According to HISS, TaW4Ru (P-3m1, no. 164) has a volume of the unit cell (6 atoms) of 93.77 Å³.
According to DFT-r2SCAN, Mg3ScS4 (Cmmm, no. 65) has a volume of the unit cell (16 atoms) of 283.6 Å³ and a volume per atom of 17.72 Å³.
According to PET-OMat-S (machine-learned potential), PdNi3GeSi3 (Pm, no. 6) has a volume of the unit cell (8 atoms) of 106.1 Å³ and a volume per atom of 13.27 Å³.
At the SevenNet-l3i5+D3(BJ) (machine-learned potential) level, tetragonal BiOCl (P4/nmm) shows a volume of the unit cell of 111.4 Å³ and a number of formula units Z of 2.
According to DFT-PBEsol, Mo2P3 (P-6m2, no. 187) has a volume of the unit cell (5 atoms) of 76.07 Å³ and a volume per atom of 15.21 Å³.
At the DFT-r2SCAN level, Ag3ZnAl6 (P-3m1, no. 164) shows a volume of the unit cell of 162.0 Å³, a number of atoms in the cell of 10 and a volume per atom of 16.20 Å³.
According to DFT-r2SCAN, V2PtPdGa2 (P-6m2, no. 187) (remark: not the ground state; doubtful) has a volume of the unit cell (6 atoms) of 85.70 Å³ and a volume per atom of 14.28 Å³.
At the DFT-r2SCAN level, K2BeSiH6 (P3m1, no. 156) shows a volume of the unit cell (Z = 1) of 165.8 Å³.
At the DFT-r2SCAN level, Nb5TiC3N3 (P3m1) shows a volume of the unit cell of 132.7 Å³, a number of atoms in the cell of 12 and a volume per atom of 11.06 Å³.
At the GFN1-xTB (tight binding) level, ordered WS1.25Se0.75 (Pm, no. 6) shows a volume of the unit cell (12 atoms) of 211.9 Å³ and a volume per atom of 17.65 Å³.
At the PET-OMat-S (machine-learned potential) level, GaAl4Sb2As3 (R3m) shows a volume of the unit cell (hexagonal axes) of 786.6 Å³ and a number of atoms in the cell of 30.
According to DFT-r2SCAN, Ca2Pt3CuGe4 (P-4m2) has a volume of the unit cell of 185.1 Å³, a number of atoms in the cell of 10 and a volume per atom of 18.51 Å³.
At the BEEF-vdW level, AlGa3S4I4 (Cm, no. 8) shows a volume of the unit cell of 788.9 Å³ and a number of atoms in the cell of 24.
At the DFT-r2SCAN level, Ti3Hf2C2N3 (Imm2, no. 44) shows a volume of the unit cell of 214.2 Å³ and a number of atoms in the cell of 20.
According to r²SCAN+rVV10, ZrCoNi2P (I4/mmm, no. 139) has a volume of the unit cell (20 atoms) of 260.2 Å³.
At the optB88-vdW level, WMn2Pt (P4/mmm, no. 123) shows a volume of the unit cell of 53.41 Å³ and a number of formula units Z of 1.
According to HSEsol, Cs2BeTeS (Ima2, no. 46) has a volume of the unit cell of 679.4 Å³ and a number of atoms in the cell of 20.
At the DFT-r2SCAN level, HfGe2O6 (C2/c) shows a volume of the unit cell (36 atoms) of 504.4 Å³.
At the DFT-HSE06 level, Zn2Cd2SSe2Te (Amm2, no. 38) shows a volume of the unit cell (16 atoms) of 424.6 Å³.
At the DFT-PBEsol level, MgCdSn2Sb4 (I-4, no. 82) shows a volume of the unit cell of 1646 Å³, a number of atoms in the cell of 48 and a volume per atom of 34.29 Å³.
According to DFT-PBEsol, WN (P63mc, no. 186) has a volume of the unit cell of 46.27 Å³ and a number of formula units Z of 2.
At the MACE-MPA-0 (machine-learned potential) level, A15 Nb3Sn (Pm-3n) shows a volume of the unit cell (Z = 2) of 152.1 Å³.
According to DFT-r2SCAN, Sc2ZrO (Cmmm, no. 65) has a volume of the unit cell (8 atoms) of 140.9 Å³.
According to PET-OMat-S (machine-learned potential), TaTiRh2Cu8 (P-4m2, no. 115) has a volume of the unit cell (Z = 1) of 154.6 Å³.
According to AM05, Mg3Pd2Ag3 (P-62m, no. 189) has a volume of the unit cell of 134.6 Å³ and a number of atoms in the cell of 8.
At the DFT-HSE06 level, Ba2Co3O6(O2) (I-42m) shows a volume of the unit cell (Z = 4) of 922.0 Å³.
At the BEEF-vdW level, Ir2Zn3 (P-3m1, no. 164) shows a volume of the unit cell (5 atoms) of 82.21 Å³.
At the DFT-HSE06 level, Pt2CdGa2 (P-3m1, no. 164) shows a volume of the unit cell (5 atoms) of 88.54 Å³ and a volume per atom of 17.71 Å³.
According to SCAN+rVV10, GaSb4P2As3 (I-4m2, no. 119) has a volume of the unit cell (Z = 2) of 548.7 Å³.
At the Stillinger-Weber (force field) level, Cd5S4Te (I-4, no. 82) shows a volume of the unit cell of 529.7 Å³ and a number of formula units Z of 2.
At the r²SCAN+D3(BJ) level, Ca2CrO3Br (P4/nmm, no. 129) (remark: not the ground state) shows a volume of the unit cell (14 atoms) of 211.5 Å³ and a volume per atom of 15.10 Å³.
At the DFT-PBEsol level, GaAlPSb (R3m, no. 160) shows a volume of the unit cell (hexagonal axes) of 291.6 Å³ and a number of formula units Z of 3.